DFT results

Ca3CoRhO6 in C2/c was studied in r2SCAN+U, where its splitting between the top valence band and the next same-spin band equals 0.00 eV.